Simulation summary

YGaN2 (space group I-42d) was studied in PBEsol, where its hole eff. mass (directional harmonic avg.) equals 1.021 m0.

Within r²SCAN+D3(BJ), cubic LiScPdSn (space group F4̄3m, #216) is found to have a hole eff. mass (directional harmonic avg.) of 0.326 m0.

Within r2SCAN, tetragonal AuInSnTe₄ (space group I4̄, #82) (fixed AgInSnTe₄ cell) is found to have a hole eff. mass (directional harmonic avg.) of 0.144 m0.

orthorhombic CsMgAuS₂ (space group Cmme, #67) was studied in AM05 (remark: doubtful), where its hole eff. mass (directional harmonic avg.) equals 0.491 m0.

tetragonal ordered Zr₀.₅Ti₀.₅NiSi (space group P4̄m2, #115) (fixed ZrTiPt₂Si₂ cell) was studied in PBEsol, where its hole eff. mass (directional harmonic avg.) equals 0.815 m0, its arithmetic mean of the Voigt and Reuss shear moduli equals 61.05 GPa, its VRH Young's modulus equals 143.7 GPa, its C11 equals 160.1 GPa and its C12 equals 26.59 GPa.

cubic Be₄CoAl (space group F4̄3m, #216) was studied in PBEsol, where its hole eff. mass (directional harmonic avg.) equals 0.356 m0, its arithmetic mean of the Voigt and Reuss shear moduli equals 166.6 GPa, its VRH Young's modulus equals 370.2 GPa, its C11 equals 382.7 GPa, its C12 equals 46.48 GPa and its C44 equals 165.7 GPa.

orthorhombic YHfNO₂ (space group I2₁2₁2₁, #24) was studied in r²SCAN+rVV10, where its hole eff. mass (directional harmonic avg.) equals 1.028 m0.

Within rVV10, monoclinic C₃F₃BrN₂S₃ (space group P2₁/m, #11) (remark: doubtful) is found to have a hole eff. mass (directional harmonic avg.) of 2.190 m0.

MgZrN2 (space group P3m1) was studied in r2SCAN (remark: doubtful), where its hole eff. mass (directional harmonic avg.) equals 0.578 m0.

monoclinic Lu₂AlNbO₇ (space group Cm, #8) (-0.8% isotropic strain within the (001) plane) was studied in vdW-DF-cx (remark: doubtful), where its hole eff. mass (directional harmonic avg.) equals 3.140 m0.

zircon-type LaVO₄ (under uniaxial strain of -2% in the [100] direction) was studied in PBEsol (remark: doubtful), where its hole eff. mass (directional harmonic avg.) equals 1.422 m0.

β-RbSiH₃ was studied in PBEsol, where its hole eff. mass (directional harmonic avg.) equals 1.442 m0, its arithmetic mean of the Voigt and Reuss shear moduli equals 7.79 GPa, its VRH Young's modulus equals 19.56 GPa, its Poisson's ratio from the Hill-averaged bulk and shear moduli equals 0.256, its polycrystalline longitudinal sound velocity equals 3.216 km/s and its S-wave velocity of the polycrystalline material equals 1.842 km/s.

orthorhombic BaCaZnP₂ (space group Cmc2₁, #36) was studied in PBEsol, where its hole eff. mass (directional harmonic avg.) equals 0.560 m0.

monoclinic C₁₄H₄Se₁₂ (space group P2₁, #4) (fixed C₁₄H₄S₁₂ cell) was studied in rev-vdW-DF2, where its hole eff. mass (directional harmonic avg.) equals 0.972 m0.